Simulation summary

Q: What does r²SCAN give for the V_As (q = 0) defect in orthorhombic Ca3Pd4As4 in Immm, No. 71 (under As-rich conditions, 4i site with fractional coordinates 0, 0, 0.45)?
A: The energy of formation is 2.02 eV.

Task: estimate the r2SCAN+U result for monoclinic CsMnGa2(PO4)3·2H2O in C2/c, No. 15.
Answer: magnetisation μ_0M 0.20 T